DFT results

r²SCAN run on Mo8P5 (Pm), (001)-oriented surface, Mo termination above Mo and P and, on the other side, P termination above Mo finished: average surface formation energy = 2.02 J/m2, average tensile surface stress (τ_11 + τ_22)/2 = 1.6 N/m